We ran HSE06 hybrid DFT on Pt4GeTe5 [R-3m, no. 166] (under biaxial strain of +1.2% in the (11-20) plane) and found that its density of states within about 0.2 eV of the Fermi energy is 0.399 states/eV per atom.

When Al2NiAu2Zr3Mg [Amm2, no. 38] is calculated with DFT (PBEsol), the density of states within about 0.2 eV of the Fermi energy is 0.654 states/eV per atom, the G_H is 56.08 GPa, the E_Hill is 147.5 GPa, the Poisson's ratio (Hill) is 0.315, the longitudinal wave velocity of the polycrystalline aggregate is 4.983 km/s and the isotropic aggregate V_S is 2.591 km/s.

We ran DFT (PBEsol) on Ge4Si3C [Pm, no. 6] and found that its density of states within about 0.2 eV of the Fermi energy is 0.156 states/eV per atom.

When InBP2 [P3m1] is calculated with DFT-LDA, the density of states within about 0.2 eV of the Fermi energy is 0.147 states/eV per atom.

When the (100) facet of CoUP2 [P4/nmm, no. 129] (film 7.3 angstroms in thickness) is calculated with SCAN+rVV10 (remark: doubtful), the density of states within about 0.2 eV of the Fermi energy is 1.476 states/eV per atom, the spin polarisation of the electronic states near the Fermi level is 71.05 % and the largest local magnetic moment (spin contribution) is 1.833 μB.

We ran BLYP on TiO [P-62m] and found that its density of states within about 0.2 eV of the Fermi energy is 0.154 states/eV per atom.

When In2CuAgAu2 [C2, no. 5] is calculated with DFT (PBEsol), the density of states within about 0.2 eV of the Fermi energy is 0.252 states/eV per atom.

When HfSiCSn [R3m] is calculated with HSE06 hybrid DFT, the density of states within about 0.2 eV of the Fermi energy is 0.527 states/eV per atom and the Fermi velocity averaged over the Fermi surface is 3.030 10⁵ m/s.

When the (111) facet of NiCo3 [Pm-3m, no. 221] (film 8.0 angstroms in thickness) is calculated with mBEEF, the density of states within about 0.2 eV of the Fermi energy is 0.842 states/eV per atom and the largest local magnetic moment (spin contribution) is 1.902 μB.

We ran WC on AuV [P4/mmm, no. 123] and found that its density of states within about 0.2 eV of the Fermi energy is 1.271 states/eV per atom and its Fermi velocity averaged over the Fermi surface is 3.413 10⁵ m/s.

We ran MS1 on Ag4PtSc5 [P4/mmm, no. 123] (remark: doubtful) and found that its density of states within about 0.2 eV of the Fermi energy is 0.691 states/eV per atom.

We ran N12 on the (11-20) facet of Al5Ni2Rh2Ir [R3m, no. 160] (film 8.3 angstroms in thickness) and found that its density of states within about 0.2 eV of the Fermi energy is 0.449 states/eV per atom.